{"compound": "YZrAs2", "space_group": "P4/mmm", "method": "DFT-r2SCAN", "absorption of a small sphere in water (400 to 700 nm) [μm²/μm³]": 13, "absorption of a small sphere in water (700 to 1350 nm) [μm²/μm³]": 12}
{"compound": "SrLaO2(O2)", "space_group": "Cm", "system": "(11-1) face, O-terminated, with O and SrLa beneath, from the bulk band edges", "method": "DFT-HSE06", "surface electron affinity [eV]": 5.02}
{"compound": "melt-quenched amorphous ZrSiO (atomic ratio Zr:Si:O = 16.7:16.7:66.7)", "system": "Cu interstitial (Cu_i), mean over sites", "method": "DFT-HSE06", "remark": "this method failed its lab check; a learned potential made the glass", "transition level above valence band (+1/-1) [eV]": 4.71, "transition level below conduction band (+1/-1) [eV]": 0.85}
{"compound": "ZrIr5Al4", "space_group": "P4/mmm", "method": "DFT-r2SCAN", "colour CIELAB (L*)": 74, "colour CIELAB (a*)": 1, "colour CIELAB (b*)": 5, "colour CIELAB (C*)": 5}